Computed values

1. anatase (TiO₂), oxygen–titanium divacancy (VO–VTi): DFT (r2SCAN) (remark: the host may rearrange around v_O–v_Ti(+1)) trap level Et − Ev (2−/+) 0.89 eV
2. wurtzite GaN [P6₃mc], Cd–vacancy defect pair (CdGa–VGa): DFT (r2SCAN) (remark: Cd_Ga–v_Ga(+2) can rearrange into a lower defect; the host may rearrange around Cd_Ga–v_Ga(+2); Cd_Ga–v_Ga(+1) can rearrange into a lower defect; the host may rearrange around Cd_Ga–v_Ga(+1); Cd_Ga–v_Ga can rearrange into a lower defect) trap level Et − Ev (+/2+) -0.04 eV
3. ThNBr [P4/nmm], Th interstitial (Thᵢ): DD-RSH-CAM trap level Et − Ev (−/0) 3.37 eV, trap depth Ec − Et (−/0) 0.78 eV, trap level Et − Ev (2−/−) 3.75 eV, trap depth Ec − Et (2−/−) 0.41 eV
4. monoclinic HfO₂ [P2₁/c], N–Ta defect pair (NO–TaHf): hybrid DFT (HSE06) (remark: the host may rearrange around N_O–Ta_Hf(+5)) trap level Et − Ev (3+/5+) 0.90 eV, trap depth Ec − Et (3+/5+) 4.79 eV
5. β-Ga₂O₃ [C2/m], C–Ti defect pair (CO–TiGa): DFT (r2SCAN) trap level Et − Ev (+/3+) 1.04 eV, trap level Et − Ev (−/+) 2.33 eV
6. ordered Ga₀.₅Al₀.₅Sb [R3m], Si incorporated on the Al sublattice (SiAl): DD-RSH-CAM trap level Et − Ev (0/+) 1.16 eV, trap depth Ec − Et (0/+) 0.00 eV
7. R-Nb2O5 [C2/m], C on O's site, site 2a at 0 0 0: r2SCAN with HSE06 band edges trap level Et − Ev (3+/4+) 2.72 eV, trap depth Ec − Et (3+/4+) 1.00 eV, trap level Et − Ev (2−/0) 3.48 eV, trap depth Ec − Et (2−/0) 0.24 eV
8. melt-quenched amorphous Al₄₀O₆₀ (at.%), Al interstitial (Alᵢ), site average: DFT (r2SCAN) (remark: the same calculation in HSE06 failed its lab check; a learned potential made the glass) trap level Et − Ev (2+/3+) 2.82 eV, trap level Et − Ev (+/2+) 2.59 eV, trap level Et − Ev (+/3+) 2.71 eV
9. AgAuCl4 [C2/c], Ag vacancy: r2SCAN+rVV10 with HSE06 band edges (remark: further charges may be stable) trap level Et − Ev (−/0) 0.87 eV, trap depth Ec − Et (−/0) 0.91 eV
10. orthorhombic Ta₃N₅, Sn incorporated on the Ta sublattice (SnTa), Wyck. 8f, x/a = 0, y/b = 0.13, z/c = 0.56: hybrid DFT (HSE06) trap level Et − Ev (2+/3+) 0.45 eV, trap depth Ec − Et (2+/3+) 1.79 eV, trap level Et − Ev (−/2+) 0.51 eV, trap depth Ec − Et (−/2+) 1.72 eV
11. C₂₂H₈F₈ [P-1], missing H atom (VH), lattice site 2i, frac. coords [0.52, 0.44, 0.86]: hybrid DFT (HSE06) trap level Et − Ev (−/0) 3.04 eV, trap depth Ec − Et (−/0) 0.39 eV
12. Cd₃TeS₂ [Fdd2], Te interstitial (Teᵢ): hybrid DFT (HSE06) trap level Et − Ev (+/2+) 0.42 eV, trap depth Ec − Et (+/2+) 1.26 eV
13. Cu₂HfTe₂Se [C2/m], missing Cu atom (VCu), lattice site 4i, frac. coords [0.29, 0, 0.58]: r2SCAN with HSE06 band edges trap level Et − Ev (−/0) 0.02 eV, trap depth Ec − Et (−/0) 0.86 eV
14. low quartz (SiO₂), N–S defect pair (NO–SO): hybrid DFT (HSE06) (remark: the host may rearrange around N_O–S_O(+2)) trap level Et − Ev (+/2+) 1.16 eV, trap depth Ec − Et (+/2+) 6.63 eV
15. w-AlN, Pd at an interstitial site (Pdᵢ): r2SCAN with HSE06 band edges trap level Et − Ev (3+/4+) 0.11 eV, trap depth Ec − Et (3+/4+) 5.49 eV, trap level Et − Ev (2+/3+) 0.50 eV, trap depth Ec − Et (2+/3+) 5.10 eV, trap level Et − Ev (+/2+) 1.52 eV, trap depth Ec − Et (+/2+) 4.08 eV
16. ordered Mg₀.₁₂₅Zn₀.₈₇₅O [P3m1], Cl incorporated on the O sublattice (ClO), Wyckoff site 1b, x = 1/3, y = 2/3, z = 0.88: r2SCAN with HSE06 band edges (remark: further charges may be stable) trap level Et − Ev (0/+) 2.77 eV, trap depth Ec − Et (0/+) 0.04 eV
17. BaCaZnP₂ [Cmc2₁], H at an interstitial site (Hᵢ): hybrid DFT (HSE06) trap level Et − Ev (−/+) 0.87 eV, trap depth Ec − Et (−/+) 0.33 eV
18. rutile MgF2 [P42/mnm], interstitial Cu: r2SCAN with HSE06 band edges trap level Et − Ev (2+/3+) 0.13 eV, trap depth Ec − Et (2+/3+) 9.34 eV, trap level Et − Ev (+/2+) 3.37 eV, trap depth Ec − Et (+/2+) 6.10 eV, trap level Et − Ev (0/+) 7.70 eV, trap depth Ec − Et (0/+) 1.77 eV
19. Lu5GaS9 [P-1], Ga vacancy: hybrid DFT (HSE06) trap level Et − Ev (2+/3+) 0.34 eV, trap depth Ec − Et (2+/3+) 2.42 eV, trap level Et − Ev (+/2+) 0.41 eV, trap depth Ec − Et (+/2+) 2.35 eV, trap level Et − Ev (−/+) 1.35 eV, trap depth Ec − Et (−/+) 1.41 eV
20. Sr3B6O11F2 [P21], Sr vacancy, site 2a at 0.44 0.64 0.47: hybrid DFT (HSE06) trap level Et − Ev (2−/−) 1.31 eV, trap depth Ec − Et (2−/−) 5.94 eV
21. BaGe₄O₉ [P321], missing Ge atom (VGe), 6g (0.15, 0.66, 0.59): r2SCAN with HSE06 band edges trap level Et − Ev (4−/3−) 3.55 eV, trap depth Ec − Et (4−/3−) 1.65 eV
22. C₆H₂PO₂F₅ [P2₁], missing O atom (VO), 2a position with (x, y, z) = (0.26, 0.17, 0.03): DD-RSH-CAM trap level Et − Ev (+/2+) 0.84 eV, trap depth Ec − Et (+/2+) 6.53 eV, trap level Et − Ev (0/+) 1.79 eV, trap depth Ec − Et (0/+) 5.58 eV
23. zinc-blende GaAs [F-43m], Se on As's site next to Te on As's site: hybrid DFT (HSE06) (remark: the host may rearrange around Se_As–Te_As(0); at or just beyond a band edge in HSE06) trap level Et − Ev (0/2+) 1.37 eV, trap depth Ec − Et (0/2+) -0.02 eV
24. ZrSiO4 [I41/amd], F on O's site next to a vacancy of Si: hybrid DFT (HSE06) (remark: F_O–v_Si can rearrange into a lower defect) trap level Et − Ev (3−/0) 2.65 eV, trap depth Ec − Et (3−/0) 3.80 eV
25. Sc₂S₃ [Fddd], Li at an interstitial site (Liᵢ): hybrid DFT (HSE06) trap level Et − Ev (0/+) 1.97 eV, trap depth Ec − Et (0/+) 0.02 eV
26. ordered CdSe₀.₅S₀.₅ [P-4m2], Se on the Cd site (SeCd): hybrid DFT (HSE06) (remark: further charges may be stable) trap level Et − Ev (+/2+) 0.21 eV, trap depth Ec − Et (+/2+) 1.55 eV, trap level Et − Ev (0/+) 0.48 eV, trap depth Ec − Et (0/+) 1.27 eV
27. hexagonal RbMgF₃ [P6₃/mmc], Ba incorporated on the Rb sublattice (BaRb), 2b site (0, 0, 0.25): r2SCAN with HSE06 band edges (remark: further charges may be stable) trap level Et − Ev (0/+) 8.67 eV, trap depth Ec − Et (0/+) 0.62 eV
28. Sc₂(SeO₃)₃ [P6₃/m], Zr incorporated on the Sc sublattice (ZrSc): hybrid DFT (HSE06) trap level Et − Ev (−/+) 4.10 eV, trap depth Ec − Et (−/+) 1.61 eV
29. rhombohedral Bi₂Te₃ [R-3m], missing Te atom (VTe), on the 6c site with fractional coordinates (0, 0, 0.21): r2SCAN+rVV10 with HSE06 band edges (remark: further charges may be stable) trap level Et − Ev (0/2+) 0.45 eV, trap depth Ec − Et (0/2+) 0.40 eV
30. Mg₂VN₃ [Cmc2₁], vanadium on the Mg site: hybrid DFT (HSE06) trap level Et − Ev (−/0) 2.78 eV, trap depth Ec − Et (−/0) 0.28 eV
31. As₂Se₂S [C2/m], S on the Se site (SSe), lattice site 4i, frac. coords [0.27, 0, 0.33]: r2SCAN+rVV10 with HSE06 band edges trap level Et − Ev (2−/0) 0.76 eV, trap depth Ec − Et (2−/0) 0.35 eV
32. stannite Cu2CdSnS4 [I-42m], Mg on Cu's site: hybrid DFT (HSE06) trap level Et − Ev (0/+) 1.17 eV, trap depth Ec − Et (0/+) 0.01 eV